First-principles data

[r2SCAN] (110)-oriented IrBi3O7 surface (space group Cmcm), terminated by a half layer of Bi, with Bi beneath: work function = 4.1 eV
[HSE06] (11-20)-oriented TcCs2F6 surface (space group P-3m1), 6.2 Å slab: work function = 4.2 eV
[r2SCAN] (210)-oriented antiperovskite InHo3N surface: work function = 3.3 eV
[r2SCAN] (0001)-oriented Rh3CaB2 surface (space group P6/mmm), terminated by a half layer of CaB2, with 3 Rh beneath: work function = 3.2 eV
[PBEsol] (010)-oriented monoclinic wolframite-type WCuO4 surface, 11.0 Å slab (remark: not the ground state): work function = 7.4 eV
[r2SCAN] (10-11)-oriented Fe12LaB6 surface (space group R-3m), La-terminated, with 2 Fe beneath: work function = 2.6 eV
[r2SCAN] (010)-oriented RhSc3C4 surface (space group C2/m): work function = 2.0 eV
[r2SCAN] (301)-oriented Al4Fe5 surface (space group I4/mmm): work function = 4.6 eV
[PBEsol] half-Heusler MgCuBi (space group F-43m), (110) surface: work function = 4.0 eV
[r2SCAN] (001)-oriented Ga5CoSm surface (space group P4/mmm), terminated by 2 Ga, with Co beneath: work function = 4.2 eV
[r2SCAN] (10-11)-oriented GaHf2C surface (space group P63/mmc), terminated by a half layer of C, with Ga beneath: work function = 4.0 eV
[r2SCAN] (100)-oriented Pd2B surface (space group Pnnm), terminated by a half layer of B, with 2 Pd beneath: work function = 5.2 eV
[HISS] (10-10)-oriented AuIr2La3Mg3 surface (space group P-62m), 19.6 Å slab: work function = 2.4 eV
[HSE06] (110)-oriented Au2IrMg3 surface (space group P4/mmm), 4.4 Å slab: work function = 3.6 eV
[r2SCAN] (321)-oriented Ir3Sm5 surface (space group P4/ncc): work function = 3.0 eV
[r²SCAN+rVV10] (101)-oriented Sn7Te8 surface (space group P4/mmm): work function = 4.6 eV